Computed values

Compound  Symmetry  Theory  Result
scheelite LuNbO4  I41/a  MACE-MPA-0 (machine-learned potential)  volume of the conventional unit cell (24 atoms) 293.2 Å³
Fe3Co2Mn  P-3m1  MACE-MPA-0 (machine-learned potential)  volume of the conventional unit cell 69.01 Å³; number of atoms in the cell 6
La₉Mn₂I₈  P3̄m1  GGA-PBE  volume of the conventional unit cell (19 atoms) 599.5 Å³
Pd₂Ni₂SiGe₃  Pm  r²SCAN  volume of the conventional unit cell 115.3 Å³; number of formula units Z 1
Bi₂Se₂S  Pnma  r²SCAN  volume of the conventional unit cell 576.6 Å³; number of atoms in the cell 20; volume per atom 28.83 Å³
LiCrTe2  P-3m1  r²SCAN+rVV10  volume of the conventional unit cell (Z = 1) 92.32 Å³; volume per atom 23.08 Å³
TaNi₃Ge₂  P6₃/mmc  GGA-PBEsol  volume of the conventional unit cell (12 atoms) 152.5 Å³
Y₃Ag₄Zn₂  C2/m  r²SCAN  volume of the conventional unit cell (Z = 2) 382.0 Å³
MoWOF₈  Cm  r²SCAN+rVV10  volume of the conventional unit cell 327.6 Å³; number of atoms in the cell 22
Ga2In3As5  R3m  r²SCAN+D3(BJ)  volume of the conventional unit cell (hexagonal axes) 774.3 Å³; number of formula units Z 3
Hf₆PbBi  Pm3̄  GGA-PBEsol  volume of the conventional unit cell (8 atoms) 173.4 Å³
KCdSbBrCl5  P1  GGA-PBEsol  volume of the conventional unit cell 281.3 Å³; number of atoms in the cell 9
Ti₂TcFe  P4/mmm  r²SCAN  volume of the conventional unit cell (Z = 1) 56.80 Å³; volume per atom 14.20 Å³
Cd₂ZnSeTe₂  Imm2  SevenNet-0 (machine-learned potential)  volume of the conventional unit cell (Z = 2) 381.2 Å³
Cd₂MgS₃  I4̄m2  PBEsol+D3  volume of the conventional unit cell (12 atoms) 280.6 Å³
Ti₂MoNiSi₄  Pm  GGA-PBE  volume of the conventional unit cell 114.9 Å³; number of atoms in the cell 8; volume per atom 14.36 Å³
W8Re  I4/mmm  GGA-PBEsol  volume of the conventional unit cell 280.3 Å³; number of formula units Z 2
BaRh₂B₂  I4/mmm  MACE-MPA-0 (machine-learned potential)  volume of the conventional unit cell 180.8 Å³; number of formula units Z 2; volume per atom 18.08 Å³
CeCo₁₂B₆  R3̄m  r²SCAN  volume of the conventional unit cell (hexagonal axes, 57 atoms) 560.3 Å³
NiCuSn  I4/mmm  GGA-PBEsol  volume of the conventional unit cell (12 atoms) 173.0 Å³
LaNi₂Ir  R3m  r²SCAN  volume of the conventional unit cell (hexagonal axes, Z = 3) 226.4 Å³
ordered InAs₀.₃₇₅Sb₀.₆₂₅  R3m  GGA-PBEsol  volume of the conventional unit cell (hexagonal axes) 1546 Å³; number of atoms in the cell 48
PtIr₂Ge₄  R3̄m  r²SCAN+rVV10  volume of the conventional unit cell (hexagonal axes, 21 atoms) 351.4 Å³
La₂FeC₂  Pnma  r²SCAN  volume of the conventional unit cell (Z = 4) 358.2 Å³; volume per atom 17.91 Å³
Sc₃Ru  Pnma  r²SCAN  volume of the conventional unit cell 339.2 Å³; number of atoms in the cell 16
Ba₆Ga₂O₉  I4/m  r²SCAN  volume of the conventional unit cell 612.3 Å³; number of formula units Z 2
Ca4Pd3AuAl4Ge4  R3m  PET-MAD-S 1.6 (machine-learned potential)  volume of the conventional unit cell (hexagonal axes) 1007 Å³; number of formula units Z 3
MoPd2  Immm  PET-MAD-S 1.6 (machine-learned potential)  volume of the conventional unit cell 88.90 Å³; number of atoms in the cell 6
TaCo₂Al₅  I4/mmm  r²SCAN  volume of the conventional unit cell 215.8 Å³; number of formula units Z 2
Zn₃HgS₂Se₂  C2  GGA-PBEsol  volume of the conventional unit cell 353.9 Å³; number of atoms in the cell 16
Ga₂AlP₂As  I4̄m2  PET-OMAD-S (machine-learned potential)  volume of the conventional unit cell 252.6 Å³; number of atoms in the cell 12
Cs₂SeSO₅  P1  GGA-PBEsol  volume of the conventional unit cell (9 atoms) 213.7 Å³; volume per atom 23.75 Å³